First-principles data

| formula | symmetry | functional | remark | result |
|---|---|---|---|---|
| Mn3Ge4S3Se4 | No. 160 | SevenNet-l3i5 (machine-learned potential) | not the ground state | cell volume V (hexagonal axes, 42 atoms) 866.8 Å³ |
| Bi3Sb | No. 6 | LDA | - | cell volume 132.3 Å³; number of atoms in the cell 4; volume per atom 33.07 Å³ |
| anhydrite (CaSO4) | - | PBEsol | - | unit cell volume 303.4 Å³; number of atoms in the cell 24 |
| BaTi3O6 | No. 123 | PBE | - | volume of the conventional unit cell (Z = 1) 121.6 Å³ |
| Ga3AlN2P2 | No. 38 | PBEsol | - | unit-cell volume 243.6 Å³; number of atoms in the cell 16 |
| VPt | No. 221 | rSCAN | - | volume of the unit cell 30.20 Å³; number of atoms in the cell 2 |
| HfZrO4 | No. 7 | SevenNet-0 (machine-learned potential) | - | unit-cell volume (12 atoms) 138.0 Å³ |
| B2AsN | No. 115 | PBEsol | - | volume of the conventional unit cell (4 atoms) 37.81 Å³ |
| YOF | No. 194 | PBEsol | - | conventional cell volume (Z = 4) 161.8 Å³ |
| CuAg8 | No. 139 | r2SCAN+rVV10 | - | unit cell volume (18 atoms) 294.3 Å³ |
| CuPS3 | No. 136 | r²SCAN | - | conventional cell volume 421.6 Å³; number of atoms in the cell 20; volume per atom 21.08 Å³ |
| LaHg3Si | No. 42 | TM | - | volume of the unit cell (Z = 4) 460.0 Å³ |
| SrMgSi4 | No. 191 | PBEsol | - | unit-cell volume 114.2 Å³; number of formula units Z 1; volume per atom 19.04 Å³ |
| Ti2V2Ru | R-3m | SCAN+rVV10 | - | conventional cell volume (hexagonal axes, 15 atoms) 213.1 Å³ |
| Nb4Ti3Mo2 | P-3m1 | PET-OMAD-S (machine-learned potential) | - | conventional cell volume 148.0 Å³; number of formula units Z 1; volume per atom 16.45 Å³ |
| SnSi3Ge2N8 | Pm | PBEsol | - | unit-cell volume 167.0 Å³; number of formula units Z 1; volume per atom 11.93 Å³ |